First-principles data

C9H14O5 (P21) was studied in r2SCAN with spin–orbit coupling, where its spin splitting ΔE_VB equals 0.00 meV and its conduction band spin-splitting energy equals 0.00 meV. Zn3GaAlSe6 (R3) was studied in r2SCAN with spin–orbit coupling, where its spin splitting ΔE_VB equals 16 meV, its valence-band spin-splitting coefficient α equals 0.28 eV Å and its conduction band spin-splitting energy equals 0.00 meV. Within r2SCAN with spin–orbit coupling, AlPd2Hf2Sb (#122) is found to have a spin splitting ΔE_VB of 55 meV and a conduction band spin-splitting energy of 0.00 meV. NaWO6P (#14) was studied in r2SCAN with spin–orbit coupling, where its spin splitting ΔE_VB equals 0.00 meV, its valence-band spin-splitting coefficient α equals 0.00 eV Å, its conduction band spin-splitting energy equals 0.00 meV and its conduction-band spin-splitting coefficient α equals 0.00 eV Å.